## NaLiCuF<sub>6</sub> in P312, no. 149
DFT-PBEsol results
remark: another spin order may be lower
magnetic moment per formula unit: 1.00 μB

## Ni<sub>7</sub>Zn<sub>6</sub>Ge<sub>2</sub> in R-3m, no. 166
DFT-r2SCAN results
remark: the magnetic order is undecided
magnetic moment per formula unit: 1.02 μB